Simulation summary

Ag4F10Zr in I4/m
functional: r2SCAN
magnetic moment: 0.1 μB per atom

CaCoIn2 in Cmcm
functional: optPBE-vdW
density of states within about 0.2 eV of the Fermi energy: 0.824 states/eV per atom

NbIr in P2/m
functional: BLYP
theoretical band gap: 0.0 eV
measured: NbIr (phase not stated): band gap = 0 eV (a metal, no gap)

S4TaW in R3m, 1 + 1 superlattice
functional: r2SCAN+D3(BJ)
enthalpy of formation: -1.1 eV per atom

As3PS2Y6 in C2/m
functional: r2SCAN
electronic density of states at the Fermi level N(E_F): 0.26 per eV per atom

bcc Na(100) on cubic TiIr3(110), lattice match 3
functional: r2SCAN+rVV10
ideal work of separation: 1.81 J/m2
shortest interatomic distance across the interface: 2.86 Å
contact potential across the interface: -2.05 eV

Hf8MoV in P2/m, 1 + 1 superlattice
functional: r2SCAN
mean bond length at the Mo site for 8-fold coordination: 2.902 Å
mean bond length at the V site for 8-fold coordination: 2.917 Å

Al2GaN4Sc in Cmmm, +2% biaxial strain in the (100) plane, other dimensions held
functional: mBEEF
E_strain: 14.00 meV/atom
avg. in-plane stress (+ = tension): 11.59 GPa

Ga2Pd2Pt in Cmc21
functional: r2SCAN
C_abs/V of a small sphere in water (400–700 nm): 17 μm²/μm³
C_abs/V of a small sphere in water (700–1350 nm): 5.5 μm²/μm³

Li4Dy3HoTe8 in R-3m
functional: r2SCAN+rVV10
remark: 4f levels left out
energy above hull (E_hull): 0.0 meV/atom
crystallographic density D_x: 6.26 g/cm^3
energy of formation including the spin-orbit interaction: -1.509 eV per atom

GaPtZr in P63/mmc, +1.5% uniaxial strain along [11-20]
functional: PET-MAD-S 1.6 (machine-learned potential)
lowest optical phonon frequency at Γ (imaginary shown as negative): -54.56 1/cm

O6Pb2TeTl2 in C2/m
functional: r2SCAN
energy above hull (E_hull): 76 meV/atom
cohesive energy of the solid: 3.70 eV per atom
crystallographic density D_x: 8.20 g/cm^3
energy of formation including the spin-orbit interaction: -0.964 eV per atom